First-principles data

Within LDA, Pb₃Lu₆O₂ (space group I4/mmm) is found to have a volume of the conventional unit cell (22 atoms) of 476.6 Å³. Re₂BeO₈ (space group P3̄m1) was studied in r2SCAN+rVV10, where its unit cell volume (Z = 1) equals 149.2 Å³. Within r2SCAN, Mn₁₂Si₃Ge (space group Pm3̄m) (remark: doubtful: the cells may be in different spin or electronic states, so their differences needn't come from the stated change) is found to have a unit cell volume (16 atoms) of 175.0 Å³. Co₄LaNaB₄ (space group P4/mmm) was studied in r2SCAN, where its volume of the unit cell (Z = 1) equals 129.1 Å³ and its volume per atom equals 12.91 Å³. Within PBEsol, Al₂GaP₃ (space group P3m1) is found to have a unit-cell volume of 122.1 Å³, a number of formula units Z of 1 and a volume per atom of 20.35 Å³. Within PBEsol, TiSi₄C₅ (space group I4̄m2) is found to have a volume of the conventional unit cell (Z = 2) of 217.1 Å³ and a volume per atom of 10.85 Å³. Ag3Pb3AuSb (space group Pmm2) was studied in r2SCAN, where its volume of the unit cell (8 atoms) equals 202.8 Å³. L12 Rh₃Nb was studied in PBEsol, where its volume of the conventional unit cell equals 56.88 Å³ and its number of formula units Z equals 1. Co₂P₂O₇ (space group P2₁/c) was studied in MACE-MPA-0 (machine-learned potential) (remark: not the ground state), where its conventional cell volume equals 245.8 Å³, its number of formula units Z equals 2 and its volume per atom equals 11.17 Å³. pyrochlore V₂Lu₂O₇ was studied in r2SCAN, where its unit cell volume equals 970.0 Å³ and its number of atoms in the cell equals 88. Within r2SCAN, Co5Zn4 (space group I4/mmm) is found to have a volume of the conventional unit cell (18 atoms) of 216.5 Å³. In₂BaO₄ (space group R3̄m) was studied in MACE-MPA-0 (machine-learned potential), where its unit-cell volume (hexagonal axes) equals 374.4 Å³ and its number of atoms in the cell equals 21. Within PBE+U, Li10Mn3F16 (space group R-3m) is found to have a cell volume (hexagonal axes) of 911.8 Å³ and a number of formula units Z of 3. Within r2SCAN+rVV10, Sr2PbO4-type SnCd₂O₄ is found to have a unit-cell volume of 175.7 Å³ and a number of formula units Z of 2. Within PBEsol, Mn₇Co (space group Fm3̄m) (remark: not the ground state; doubtful) is found to have a unit cell volume (Z = 4) of 328.7 Å³. Cu₂SiS₃ (space group Cmc2₁) was studied in PET-OMAD-S (machine-learned potential), where its cell volume equals 409.1 Å³, its number of formula units Z equals 4 and its volume per atom equals 17.05 Å³. Within PBEsol, SnWTeSe₃ (space group C2/m) is found to have a unit cell volume of 652.7 Å³ and a number of atoms in the cell of 24. Mo₁₂Zn₁₁CuO₄₈ (space group P1) was studied in r2SCAN, where its unit-cell volume (Z = 1) equals 1033 Å³. Ga₂Al₆P₇N (space group Cm) was studied in PBE, where its unit cell volume (Z = 2) equals 618.0 Å³. ScTlCl₄ (space group P2/c) was studied in r2SCAN+rVV10, where its volume of the unit cell (Z = 2) equals 349.1 Å³. Within HSE06+D3, MgLi₂SiTe₄ (space group I4̄) is found to have a unit cell volume (16 atoms) of 456.0 Å³ and a volume per atom of 28.50 Å³. Within PBEsol, SnNiCe (space group P6₃/mmc) is found to have a unit cell volume of 126.5 Å³, a number of formula units Z of 2 and a volume per atom of 21.09 Å³. Within PBE, ZrLi₈O₆ (space group R3̄) is found to have a unit cell volume (hexagonal axes) of 417.4 Å³ and a number of atoms in the cell of 45. RhAsSe₃ (space group C2/m) was studied in LDA, where its cell volume V (20 atoms) equals 439.9 Å³ and its volume per atom equals 21.99 Å³.